DFT results

crystal	space group	case	functional	remark	strain energy E_s [meV atom⁻¹]
monoclinic LiAs₃O₈	C2/m	-3% biaxial strain in the (001) plane	GGA-PBEsol	doubtful: two programs disagree under PBEsol	16.13